First-principles data

We ran r²SCAN on AuK2CsO2 in Pnma, No. 62 and found that its averaged Cs self-IFC is 40 N/m, its averaged K self-IFC is 41 N/m, its averaged Au self-IFC is 196 N/m and its averaged O self-IFC is 123 N/m. When In2CuNaSe4 in I-4, No. 82 is calculated with r²SCAN+rVV10 shifted to the HSE06 gap, the refractive index for 589 nm light polarised normal to the c axis is 2.91 and the refractive index along the c axis at 589 nm is 2.75. When Na2CoH2P2O6 in P212121, No. 19 is calculated with r²SCAN+U and HSE06, the max. polar LO freq. is 2513 cm^-1. When Mg2CaTeO6 in R3, No. 146 is calculated with r²SCAN, the DOS effective mass m_d* of the conduction band is 0.52 m₀, the electron effective density of states (Nc) at 300 K is 9.3e+18 cm^-3, the ΔE to next CB is 3.69 eV, the hole eff. mass is 8.5 m₀, the m_h* (DOS) is 26 m₀ and the hole effective density of states (Nv) at 300 K is 3.3e+21 cm^-3. We ran r²SCAN shifted to the HSE06 gap on SnAgYSe3 in Cmcm, No. 63 and found that its refractive index at 589 nm for light polarized along a is 4.09, its index of refraction for b-polarized light (589 nm) is 3.97 and its refractive index along the c axis at 589 nm is 3.72. When ordered Mg0.5Zn0.5Se in Pnma, No. 62 is calculated with r²SCAN and r²SCAN+rVV10, the max. polar LO freq. is 359 cm^-1. We ran r²SCAN+rVV10 on ZrCaSb2 in R-3m, No. 166 and found that its modulus of rigidity (G) is 34.4 GPa, its Young's modulus is 86.9 GPa, its Poisson's ratio is 0.26, its density is 5.57 g/cm3, its hydrostatic bulk modulus is 60.9 GPa and its universal elastic anisotropy index is 1.7. We ran r²SCAN on PtSc2Si2 in P4/mbm, No. 127 and found that its abs. cross section per particle volume (small sphere in water, 400–700 nm) is 11 μm²/μm³ and its abs. cross section per particle volume (small sphere in water, 700–1350 nm) is 4.7 μm²/μm³. We ran r²SCAN on the (100) surface plane of InRh2La2 in P4/mbm, No. 127 (outermost layer a half-occupied layer of In, subsurface Rh) and found that its displacement of surface indium atoms away from the middle of the slab is -0.15 angstrom. When NpBa2Se2S2 in I4/mmm, No. 139 is calculated with HSE06, the computed energy gap is 2.26 eV. We ran r²SCAN on Pu3CSb in Pm-3m, No. 221 and found that its lightness (L*) is 72, its CIELAB a* is 1, its b* coordinate in CIELAB colour space is 8 and its chroma (C*_ab) is 8. We ran r²SCAN+rVV10 on CdBaOSe in P63mc, No. 186 and found that its convex hull distance ΔE_hull is 0.0 meV per atom, its atomization energy per atom is 4.17 eV atom⁻¹ and its density is 5.73 g/cm3.